Simulation summary

According to r2SCAN, CaPdAsO6 [P312] has a normalized volume derivative of the magnetic moment, (V/M)(dM/dV) of 0.05 and a bulk modulus of 108 GPa.
According to r2SCAN, mercury substituting for zinc (HgZn) in tetragonal Rh-Ni-Zn-In compound Rh4NiZnIn2 [P4/mmm] (1 of 4 replaced) has an a of 4.394 Å, a lattice parameter c of 6.195 Å, a mean distance between the dopant and its 8 nearest neighbours of 2.760 Å and a change in cell volume per atom of 1.557 %.
At the r²SCAN+rVV10 shifted to the HSE06 gap level, rhombohedral Cs6O2BrCl [R3] shows a refractive index n (λ → ∞) of 1.74, a clamped-ion dielectric permittivity ε(∞) of 3.01, a refractive index at 589 nm of 1.79, a birefringence in the long-wavelength limit of 0.018, an optical anisotropy Δn (589 nm) of 0.006 and a direct optical absorption onset E_onset at 1 μm⁻¹ of 3.13 eV.
According to HSE06, tetragonal Sc-Pd-Ag compound Sc3Pd2Ag [P4/mmm] has a formation energy of -0.8 eV per atom.
According to r2SCAN, Na2LiMnH6 [Fm-3m] has a formation energy relative to the convex hull of 5 meV per atom, a cohesive energy per atom of 2.34 eV per atom and a crystal density of 2.04 g cm⁻³.
At the r2SCAN level, monoclinic lanthanum ytterbium aluminum oxide LaYbAl3O7 [P2_1] shows a computed band-gap energy (incl. SOC) of 0.00 eV.
According to HSE06, monoclinic indium uranium bromide In2UBr6 [P2_1/c] has a computed bandgap of 2.6 eV.
According to r²SCAN+rVV10 with HSE06 band edges, fluorine substituting for oxygen (FO) in monoclinic tritin tetroxide (Sn3O4) [P2_1/c] (4e position (0.23, 0.68, 0.5), grown under conditions most conducive to this defect) has a formation energy (charge +1, Fermi level at VBM) of -0.82 eV, a formation energy (charge 0, Fermi level at VBM) of 1.28 eV and a formation energy (charge -1, Fermi level at VBM) of 3.13 eV.